With r2SCAN, we obtain for Sr2Pd6SnP [R-3m, rhombohedral] a volume of 21.5 Å³/atom.